DFT results

Q: What does r2SCAN+rVV10 give for non-crystalline hafnium aluminum zirconium oxynitride (Al/(Hf+Al+Zr) = 0.15, Zr/(Hf+Al+Zr) = 0.08, N/(N+O) = 0.42) (remark: a learned potential made the glass; this method failed its lab check; its conductivities tend to be low)?
A: The Allen–Feldman thermal conductivity κAF at T = 600 K is 0.977 W/mK.

Q: What does r2SCAN + SOC give for dithionitronium hexafluoroarsenate (C2/m, #12)?
A: The valence-band spin splitting is 0.00 meV, the spin-splitting parameter α of the valence band is 0.00 eV Å, the SOC-induced conduction-band spin splitting is 0.00 meV and the coefficient α of the linear-in-k spin splitting in the conduction band is 0.00 eV Å.

Task: estimate the PBEsol result for nickel germanide (Pm-3m, #221).
Answer: bulk elastic modulus 154 GPa

Task: estimate the r2SCAN+rVV10 result for Sr3C14O3 (P21).
Answer: interlayer sliding barrier 0.03 meV Å⁻² and sliding barrier ΔE_slide (larger value if there are two inequivalent gaps) 0.03 meV Å⁻²

Task: estimate the r2SCAN+rVV10 result for Cs2MgNp2Se6 (C2/m, #12).
Answer: computed bandgap 1.2 eV

Q: What does r2SCAN give for B2AsP(101) surface (I-42d, #122) (a half-occupied layer of B termination above As, from the bulk band edges)?
A: The E_vac − E_VBM is 5.2 eV.

Task: estimate the r2SCAN result for Sr4Pd3Si (Pmm2).
Answer: intensity reflection coefficient at 450 nm 38 %, intensity reflection coefficient at 550 nm 49 %, intensity reflection coefficient at 633 nm 48 % and intensity reflection coefficient at 650 nm 48 %

Q: What does r2SCAN give for ZnGeC (P1) (no spin)?
A: The volume is 17 Å3/atom.

Task: estimate the r2SCAN result for CuAl2VN4(102) surface (I-42m, #121).
Answer: specific surface energy 2.3 J/m^2

Task: estimate the r2SCAN result for LaZn13 (Fm-3c).
Answer: C11 166 GPa, C12 57.4 GPa and C44 46.2 GPa

Q: What does r2SCAN give for MgGeTeO6 (P312)?
A: The G is 79 GPa and the modulus of elasticity is 199 GPa.

Task: estimate the r2SCAN result for La12Co6Ga (Im-3).
Answer: formation enthalpy -0.1 eV atom⁻¹

Q: What does r2SCAN with HSE06 band edges give for the point defect Si_{i} in Cu2SiSe3 (Cc, #9) (remark: further charges may be stable)?
A: The zero-phonon transition energy for electron capture by the q = +2 defect is 0.83 eV, the reorganization energy for electron capture by the q = +2 defect is 0.27 eV, the mean phonon energy Eph for capture of an electron by the +2 charge state is 24 meV, the lower bound to the Huang-Rhys S factor for electron capture at a centre in charge state +2 is 11.3, the classical NMP barrier (e⁻ capture, initial charge state +2) is 0.30 eV and the emission peak energy for radiative electron capture in charge state +2 is 0.56 eV.

Task: estimate the HSE06 result for Li2GaBS4 (Pc, #7).
Answer: formation enthalpy -1.0 eV atom⁻¹

Task: estimate the r2SCAN+rVV10 result for P4/mmm CoPt(001) on Pnma Ba3GeO(010).
Answer: shortest nearest-neighbor distance across the interface 3.14 Å and interfacial dipole 3.28 eV

Q: What does r2SCAN give for YO2 (P-1, #2) (at 300 K)?
A: The κL along a is 6.5 W/mK, the phonon thermal conductivity along b is 5.3 W/mK and the κL,c is 5.4 W/mK.

Q: What does r2SCAN with HSE06 band edges give for the point defect Al_{N} in YAl7N8 (Cm, #8) (site 2a at 0.7 0 0.01)?
A: The 0–0 transition energy for hole capture starting from charge state 0 is 2.67 eV, the E_rel (h⁺ capture at q = 0) is 0.62 eV, the avg. phonon energy (h⁺ capture at q = 0) is 63 meV, the lower-bound estimate of the Huang–Rhys parameter S for hole trapping in charge state 0 is 9.8, the classical NMP hole-capture barrier (initial charge state 0) is 1.70 eV and the peak photon energy emitted if hole capture by the 0 charge state is radiative is 2.05 eV.

Q: What does r2SCAN give for germanium triphosphide (Pmm2, #25)?
A: The germanium 4s density of states at the Fermi energy per eV per germanium atom is 0.11, the germanium 4p density of states at the Fermi energy per eV per germanium atom is 0.22 and the phosphorus 3p density of states at the Fermi energy per eV per phosphorus atom is 0.22.

Task: estimate the r2SCAN result for Mg2FeRh3 (P4/mmm, #123).
Answer: lightness (L*) 80, CIELAB red-green coordinate a* 0.00, b* (CIELAB color) 0.00 and C* 1

Task: estimate the r2SCAN result for a random solid solution of SrON (I4/mmm, #139).
Answer: average magnitude of the local N spin moment (atomic spheres) 0.15 Bohr magnetons

Task: estimate the HSE06 result for NaGaGe2O6 (C2/c).
Answer: computed direct gap Eg^dir 5.05 eV and computed E_gap with SO coupling 4.80 eV

Q: What does rMS-RPBEl give for Ce2IrGe (P2_1/m, #11) (on the lattice of La2IrGe)?
A: The average DOS within approximately ±0.2 eV of the Fermi level is 1.991 states/eV per atom, the spin polarization near the Fermi level is 65.37 % and the highest spin moment of any atom is 0.595 Bohr magnetons.

Task: estimate the r2SCAN result for ordered Hf0.75Ti0.25O2 (P-1, #2).
Answer: F_vib including zero-point energy at 50 K 70 meV per atom, F_vib including zero-point energy at 100 K 68 meV per atom, F_vib including zero-point energy at 200 K 60 meV per atom, F_vib including zero-point energy at 298 K 45 meV per atom, F_vib including zero-point energy at 600 K -37 meV per atom and F_vib including zero-point energy at 1000 K -201 meV per atom

Q: What does r2SCAN+U give for ZnMnCr2F8 (C2/m, #12)?
A: The specific heat at constant volume at 298 K is 0.687 J/g·K.

Task: estimate the r2SCAN+rVV10 result for AgIn5Te4Se4 (P-42m, #111).
Answer: Vzz at the Ag nucleus -1.21 ×10²¹ V/m², ηQ(Ag) 0.00, Vzz at the Te nucleus -39.5 ×10²¹ V/m², ηQ(Te) 0.22, Vzz at the Se nucleus -16.1 ×10²¹ V/m² and ηQ(Se) 0.02

Q: What does r2SCAN+rVV10 give for RbSeBr3 (P1, #1)?
A: The valence-band separation Ev1 − Ev2 is 0.12 eV.

Q: What does r2SCAN give for La2Co2In (Cmmm, #65) (remark: metallic, and in good metals electrons carry most of the heat)?
A: The ratio of bulk to shear moduli (K/G) is 2.09, the longitudinal wave velocity is 3.67 km s⁻¹, the shear wave velocity is 1.98 km s⁻¹, the average sound velocity is 2.21 km s⁻¹, the Debye temperature (ΘD) is 228 K and the minimum lattice contribution to the thermal conductivity is 0.51 W/mK.

Q: What does r2SCAN give for Cs2CrH5 (P4/mmm, #123)?
A: The maximum spin moment within an atomic sphere is 2.23 Bohr magnetons.

Task: estimate the r2SCAN result for Na3Tl3PdO8 (R-3m, #166).
Answer: number of electrons in occupied 6s states per Tl atom 0.8, Tl 6s-band center vs. VBM (occupied states) -5.15 eV, number of electrons in occupied 6p states per Tl atom 0.7, Tl 6p-band center vs. VBM (occupied states) -2.99 eV, number of electrons in occupied 4d states per Pd atom 7.9 and Pd 4d-band center vs. VBM (occupied states) -3.42 eV

Q: What does G0W0 from HSE06 give for defect chalcopyrite zinc gallium selenide (on the r2SCAN structure)?
A: The computed bandgap is 3.1 eV.
As measured, it has a band gap of 2.2 eV (defect chalcopyrite, 298 K, approximate).

Q: What does r2SCAN give for LiLaPt2Ge2 (P-3m1, #164)?
A: The formation enthalpy is -1.0 eV atom⁻¹.

Task: estimate the r2SCAN result for MgHfCo2 (Fm-3m, #225).
Answer: Curie-Weiss temperature θCW -413 K